First-principles data

[HSE06 + spin-orbit coupling] defect chalcopyrite cadmium gallium telluride: undoped thermopower S at 900 K with relaxation time inversely proportional to the DOS = -113 uV/K
[r2SCAN + spin-orbit coupling] orthorhombic Ag2SnTeS2 (Cmc21) (remark: The undoped crystal's own electrons and holes change the coefficient by 10 μV/K or more up to 10¹⁸ per cm³ at 600 K and up to 10¹⁹ at 900 K, and the second set's often at heavier doping and lower temperature too. Those values, of which some even have their sign reversed, hang on the gap, and on giving electrons and holes the same relaxation time. r2SCAN usually makes a gap too narrow. HSE06 gives these bands a gap of 1.06 eV): undoped thermopower S at 300 K with relaxation time inversely proportional to the DOS = -870 uV/K, undoped thermopower S at 600 K with relaxation time inversely proportional to the DOS = -416 uV/K, undoped thermopower S at 900 K with relaxation time inversely proportional to the DOS = -263 uV/K